Calculated properties

KHgP in P6_3/mmc; r²SCAN+rVV10; conventional cell volume: 161.6 Å³; number of atoms in the cell: 6; volume per atom: 26.94 Å³
monoclinic NaN3; r2SCAN; conventional cell volume (Z = 2): 110.1 Å³
VFe4 in I4/mmm; TM (remark: doubtful); conventional cell volume (Z = 2): 114.8 Å³
AgYSn2 in P4/mmm; HSE06; conventional cell volume: 94.06 Å³; number of formula units Z: 1
CaPt3Ga2 in P6/mmm; HSE06; conventional cell volume (6 atoms): 107.1 Å³; volume per atom: 17.85 Å³
LaTa2NbN6 in P-1; r2SCAN; conventional cell volume (Z = 2): 282.0 Å³; volume per atom: 14.10 Å³
BaTeI in Immm; PBEsol; conventional cell volume: 501.7 Å³; number of formula units Z: 4
ZrPtCuZn in F-43m; r2SCAN; conventional cell volume (Z = 4): 251.8 Å³
CrTi2HfN4 in P2/m; PET-OMat-S (machine-learned potential); conventional cell volume: 79.93 Å³; number of formula units Z: 1
RuSbTe4 in P2_1/c; r²SCAN+rVV10; conventional cell volume (12 atoms): 328.4 Å³
NaBiV2O6 in I4mm; r2SCAN; conventional cell volume: 255.8 Å³; number of formula units Z: 2; volume per atom: 12.79 Å³
SrLa7Mn8O24 in Pm-3m; r²SCAN+U; conventional cell volume (Z = 1): 473.2 Å³
Sn2GeSeS2 in Cm; PET-MAD-S 1.6 (machine-learned potential) (remark: doubtful: it relaxed to a cell whose proportions differ from the given one's by over 8%); conventional cell volume: 606.7 Å³; number of atoms in the cell: 24; volume per atom: 25.28 Å³
Mg4TeSeS10 in P-1; PBEsol; conventional cell volume: 331.1 Å³; number of formula units Z: 1
MgCd5HfO8 in Immm; MACE-MPA-0 (machine-learned potential); conventional cell volume: 415.5 Å³; number of formula units Z: 2; volume per atom: 13.85 Å³
Ca2O(O2) in P2/c; r²SCAN+rVV10; conventional cell volume: 133.8 Å³; number of formula units Z: 2
Rb4TlSbCl12 in P4/mmm; r²SCAN+rVV10; conventional cell volume: 511.9 Å³; number of atoms in the cell: 18
IrTe2 in Pa-3; PET-OMat-S (machine-learned potential); conventional cell volume: 279.8 Å³; number of formula units Z: 4
CaTb5Al3 in P63/mcm; r2SCAN; conventional cell volume: 479.9 Å³; number of formula units Z: 2
orthorhombic tridymite (SiO2) in C2221; PBE; conventional cell volume: 376.8 Å³; number of formula units Z: 8
HoGeSi in Cmcm; LDA; conventional cell volume (Z = 4): 229.1 Å³; volume per atom: 19.09 Å³
Sn3Pb3Si2 in P3m1; r²SCAN+SOC; conventional cell volume (8 atoms): 265.0 Å³
Mg11Al6Ti6O32 in R-3m; r²SCANh; conventional cell volume (hexagonal axes, Z = 3): 1693 Å³
Ti3N4 in P2/c; r2SCAN; conventional cell volume: 148.5 Å³; number of atoms in the cell: 14